IrTiSr₃O₇ (I4mm)
functional: DFT (r2SCAN)
plasma frequency: 2.08 eV
rms Fermi velocity: 3.71 ×10⁵ m/s
resistivity times mean free path: 44.1 ×10⁻¹⁶ Ω m²
lowest plasma frequency: 0.03 eV
highest plasma frequency: 2.55 eV
resistivity times mean free path along best axis: 29.4 ×10⁻¹⁶ Ω m²

La6As2PSe3 (C2/m)
functional: r2SCAN+rVV10
plasma frequency: 3.77 eV
rms Fermi velocity: 6.26 ×10⁵ m/s
resistivity times mean free path: 22.5 ×10⁻¹⁶ Ω m²
lowest plasma frequency: 3.61 eV
highest plasma frequency: 3.86 eV
resistivity times mean free path along best axis: 21.3 ×10⁻¹⁶ Ω m²

Cr₂CoAg₂S₆ (C2/m)
functional: DFT (r2SCAN)
plasma frequency: 0.28 eV
rms Fermi velocity: 1.06 ×10⁵ m/s
resistivity times mean free path: 686 ×10⁻¹⁶ Ω m²
lowest plasma frequency: 0.21 eV
highest plasma frequency: 0.36 eV
resistivity times mean free path along best axis: 430 ×10⁻¹⁶ Ω m²

YAu2Ge (Cmcm)
functional: DFT (r2SCAN)
plasma frequency: 3.71 eV
rms Fermi velocity: 5.27 ×10⁵ m/s
resistivity times mean free path: 20.5 ×10⁻¹⁶ Ω m²
lowest plasma frequency: 2.89 eV
highest plasma frequency: 4.81 eV
resistivity times mean free path along best axis: 13.2 ×10⁻¹⁶ Ω m²